First-principles data

r2SCAN gives Te2SO7 (Pmn21) a Kurtz–Perry effective second-harmonic generation coefficient d_KP of 2.91 pm/V, a largest nonlinear optical coefficient d with fundamental and second harmonic polarised in the same direction of 4.86 pm/V and a Miller's delta of 0.127 pm/V.